{"formula": "LaYb4O(BO3)3", "sg": "Cm, No. 8", "xc": "HSE06", "calculated smallest valence-to-conduction band separation at the same k-point [eV]": 1.57, "calculated E_g^SOC [eV]": 1.01, "calculated direct band gap with SOC [eV]": 1.01}
{"formula": "UNCl (uranium nitride chloride)", "sg": "P4/nmm, No. 129", "case": "(001) face, Cl-terminated, with U beneath", "xc": "r²SCAN", "average surface stress (f_xx + f_yy)/2 (positive in tension) [N/m]": 1.5}